Formula, Space group, Method, Remark, Net moment [μB/formula unit]
hexagonal Co3Ir3W2, P-6m2, MS2, another spin order may be lower, 3.74
LaCoNi2Ga4, R-3m, DFT (r2SCAN), -, 0.00
LiMn6ZnC2, Imm2, DFT (r2SCAN), -, 0.00
orthorhombic GdSi, Pnma, revPBE+D3, in its own antiferromagnetic order, 0.00